Calculated properties

Within r2SCAN, CePa3O8 [R-3m] is found to have a theoretical E<sub>CBM</sub> − E<sub>VBM</sub> in the gapped spin channel of 4.15 eV.

Mn<sub>2</sub>FeS<sub>4</sub> [Imma] was studied in r2SCAN, where its theoretical E<sub>CBM</sub> − E<sub>VBM</sub> in the gapped spin channel equals 1.27 eV.